At the DFT (r2SCAN) level, a Bi_Se center (4-fold site) in NaSe₂ (I4̄2d, No. 122) (on 1 of 32 sublattice sites) shows an average nearest-neighbor distance at the doped site of 2.600 Å and a volume change per atom of 1.874 %.